Calculated properties

CaRhCoP2 (space group I-4m2) was studied in DFT-PBEsol, where its unit cell volume (10 atoms) equals 144.6 Å³.